Simulation summary

At the AM05 level, SiOs (Pm-3m) shows a unit cell volume (2 atoms) of 25.16 Å³.

At the SevenNet-l3i5 (machine-learned potential) level, ZrNi4Pd (F-43m) shows a unit cell volume (24 atoms) of 313.7 Å³.

According to PET-MAD-S 1.6 (machine-learned potential), SiSn (P3m1) has a unit cell volume of 218.8 Å³ and a number of formula units Z of 4.

According to r2SCAN+rVV10, NaTbMgHf2B5 (P-3m1) has a unit cell volume (Z = 2) of 285.2 Å³.